Simulation summary

| formula | space group | case | functional | remark | net magnetization [μB per atom] |
|---|---|---|---|---|---|
| double perovskite WCoCa2O6 | - | FM ordering | DFT (r2SCAN) | - | 0.30 |
| HfNbNi2Si4 (hafnium niobium nickel silicide) | P4mm | - | HSE03 | doubtful | 0.19 |